First-principles data

Crystal  Space group  Case  Method  Remark  Result
hexagonal CuLa3Se7Sn  No. 173  point defect V_Cu  DD-RSH-CAM  further charges may be stable  E(+/-) - E_VBM 0.37 eV; E_CBM - E(+/-) 2.07 eV
rhombohedral KLi2Np3S8  No. 160  -  r2SCAN+rVV10 shifted to the HSE06 gap  -  calculated absorption onset relative to the band gap 0.07 eV; direct absorption onset at α = 10 μm⁻¹ 1.62 eV; direct-transition absorption coefficient α(589 nm) 13 per μm; ideal solar conversion efficiency of a 0.5 micron thick PV cell without phonon-assisted absorption 31.1 %
tetragonal BaHfOS2  No. 123  -  r2SCAN  -  nearest-neighbour bond length d(Hf–O) 2.03 Å; nearest-neighbour bond length d(Hf–S) 2.56 Å; nearest-neighbour bond length d(Ba–S) 3.27 Å
orthorhombic CoHf4Ru3  No. 47  -  r2SCAN  -  bulk resistivity times mean free path along the axis where the product is largest 18.6 ×10⁻¹⁶ Ω m²; current spin polarisation P 9 %
hexagonal Cu3MgZn3  No. 176  -  r2SCAN  -  unscreened Drude plasma frequency ħω_p 7.24 eV; minimum unscreened ħω_p over polarizations 6.69 eV; lowest bulk plasmon energy 12.24 eV; quasi-static Q_LSPR (−ε1/ε2) at 633 nm 2.1; percentage of solar radiation absorbed by an opaque slab 23 %; T_lum (film thickness 10 nm) 43 %
C18H16FN  P-1  -  r2SCAN+rVV10 shifted to the HSE06 gap  -  refractive index in the long-wavelength limit 1.79; electronic contribution to the dielectric constant 3.19; n at 589 nm 1.83; optical birefringence (λ → ∞) 0.295; birefringence value (Δn) at λ = 589 nm 0.332; Abbe number Vd 24
FeZn2Al6  P-62m  +1% biaxial strain in the (0001) plane, other dimensions held  PBEsol  -  D(E) averaged from about 0.2 eV below to about 0.2 eV above EF 0.429 states/eV per atom; strain energy 2.163 meV/atom; mean in-plane stress σ∥ (positive = tensile) 2.468 GPa
RbMgMnCl6  C2  (100) surface, 6.5 Å film  HSE06  -  ⟨dNN⟩ 2.386 Å; distance between the top and bottom atomic planes of the slab 6.112 Å; shortest nearest-neighbor distance 2.212 Å